Calculations on trigonal IrMnO6Pt (space group No. 163) with r2SCAN+U yield a cell volume V (18 atoms) of 198.9 Å³ and a volume per atom of 11.05 Å³.
With PBEsol, we obtain for orthorhombic IrRu5 (space group No. 65) a cell volume V of 161.8 Å³, a number of atoms in the cell of 12 and a volume per atom of 13.48 Å³.
With PBEsol, we obtain for LuAu2B2C (space group I4/mmm) a cell volume V of 160.0 Å³ and a number of atoms in the cell of 12.
With r2SCAN, we obtain for Ni4PtIn (space group F-43m) a cell volume V of 304.1 Å³, a number of atoms in the cell of 24 and a volume per atom of 12.67 Å³.
Calculations on orthorhombic Al3InSb4 (space group No. 26) with r2SCAN yield a cell volume V of 492.5 Å³, a number of formula units Z of 2 and a volume per atom of 30.78 Å³.
Calculations on L-FOSb (space group No. 62) with r2SCAN yield a cell volume V (12 atoms) of 202.8 Å³.
Calculations on monoclinic Fe6K2O9 (space group No. 5) with r2SCAN+U yield a cell volume V of 509.7 Å³ and a number of atoms in the cell of 34.
Calculations on tetragonal CdGeLa2O6 (space group No. 123) with PBEsol yield a cell volume V (Z = 1) of 129.9 Å³.
Calculations on trigonal CdMgTe2 (space group No. 156) with PET-OMAD-S (machine-learned potential) yield a cell volume V of 135.2 Å³ and a number of atoms in the cell of 4.
With MS-B86bl, we obtain for TaNbPd (space group P4/nmm) a cell volume V of 100.6 Å³ and a number of atoms in the cell of 6.
With PET-OMAD-S (machine-learned potential), we obtain for orthorhombic GaN3Sc2 (space group No. 36) a cell volume V (Z = 4) of 298.8 Å³.
Calculations on Pb2ZrRuO6 (space group P4/mmm) with PBEsol yield a cell volume V (10 atoms) of 131.7 Å³.
Calculations on rhombohedral PtRu (space group No. 166) with BEEF-vdW yield a cell volume V (hexagonal axes) of 89.24 Å³ and a number of atoms in the cell of 6.
Calculations on orthorhombic CaISb (space group No. 69) with PET-OMat-S (machine-learned potential) yield a cell volume V (24 atoms) of 808.8 Å³.
Calculations on hexagonal NbSb2W (space group No. 187) with MACE-MPA-0 (machine-learned potential) (remark: doubtful: it relaxed to a cell whose proportions differ from the given one's by over 8%) yield a cell volume V of 80.41 Å³, a number of formula units Z of 1 and a volume per atom of 20.10 Å³.
With SCAN+rVV10, we obtain for rhombohedral RaS2Sr (space group No. 166) a cell volume V (hexagonal axes, 12 atoms) of 375.0 Å³.